We ran PBE+D3(BJ) on Nb1 S1 Te1 (space group P-6m2, hexagonal) and found that its cell volume is 129.1 Å³ and its number of atoms in the cell is 6.
We ran r²SCAN+rVV10 on Cl3 H1 K4 (space group Cmmm, orthorhombic) and found that its cell volume is 461.3 Å³, its number of formula units Z is 2 and its volume per atom is 28.83 Å³.
When Cu5 Mn4 O8 (space group C2/m, monoclinic) is calculated with r2SCAN, the cell volume (Z = 2) is 435.5 Å³.
We ran PET-OMat-S (machine-learned potential) on Ca1 Mn1 Sb2 (space group I4/mmm, tetragonal) (remark: not the ground state) and found that its cell volume is 401.9 Å³ and its number of formula units Z is 4.